First-principles data

Ca2 Na1 Pu1 S4 [P2/m] | DFT (r2SCAN) | hull distance 32 meV/atom | cohesive energy E_c 4.71 eV per atom | D_calc 4.24 g cm⁻³ | E_form (SOC) -2.158 eV per atom